Computed values

GaAlO3 in Pna21 by DFT-r2SCAN (remark: signs depend on the cell's orientation) => electronic contribution to the Pockels coefficient r51 -0.05 pm/V, electronic contribution to the Pockels coefficient r23 0.08 pm/V, electronic contribution to the Pockels coefficient r33 -0.19 pm/V, electronic contribution to the Pockels coefficient r42 0.08 pm/V, electronic contribution to the Pockels coefficient r13 -0.05 pm/V
TaMn₂Pt in No. 123 by r²SCAN + SOC => orbital moment of Ta for c-axis magnetisation -0.072 Bohr magnetons, Ta orbital moment for magnetization along [110] -0.073 Bohr magnetons
KCdSb in No. 129, CB electrons by HSE06 + SOC => thermopower S with 1e+18 carriers/cm³ at 300 K -240 μV K⁻¹, thermopower S with 1e+19 carriers/cm³ at 300 K -192 μV K⁻¹, thermopower S with 1e+20 carriers/cm³ at 300 K -47 μV K⁻¹
Ba2AgCu in R3m, -2% biaxial strain in the (11-20) plane by DFT-PBEsol => min. optical phonon freq. at Γ (imag. as negative) 47.71 cm^-1
MnP-type iron monoarsenide by DFT-r2SCAN => stiffness coefficient c11 213 GPa, stiffness coefficient c12 46.8 GPa, stiffness coefficient c13 66.0 GPa, stiffness coefficient c22 159 GPa, stiffness coefficient c23 38.7 GPa, stiffness coefficient c33 189 GPa
RbCuPaTe₄ in No. 11 by r²SCAN+rVV10 => occupied Pa 5f band center relative to the Fermi level -1.51 eV, n(Te 5s) per atom summed over filled states 1.7, occupied Te 5s band center relative to the Fermi level -11.22 eV, n(Te 5p) per atom summed over filled states 4.4, occupied Te 5p band center relative to the Fermi level -2.80 eV
Pr₂ZrSe₅ in No. 62 by DFT-r2SCAN => electron band mass 0.66 m_e
MgSb in No. 62 by r²SCAN+rVV10 => calculated band gap 0.00 eV
Ca₄ScGa₅O₁₃ in No. 82 by DFT-r2SCAN (remark: doubtful: the cells may differ in a second way, such as a distortion that only some of them made, so their differences needn't come from the stated change) => D_calc 3.589 g cm⁻³, cell parameter a 8.899 angstrom, c-axis length 8.902 angstrom
AuAlTiSe4 in I-4 by DFT-PBEsol => hole eff. mass (directional harmonic avg.) 0.618 m_e, median energy of optical transitions 2.657 eV
TaNi₂Ir in No. 63 by DFT-r2SCAN => lightness in the CIE L*a*b* color space 82, redness (a*) 1, b* -1, CIELAB chroma 1
SrCoRuO₅ in No. 15 by r²SCAN+U => first-order pressure coefficient of the electronic gap -25.9 meV/GPa, calculated dE_g/d ln V 2.78 eV, calculated slope of the minimum direct gap vs. ln(V/V0) -0.76 eV, logarithmic volume derivative of the magnetic moment 0.12, bulk modulus B 108 GPa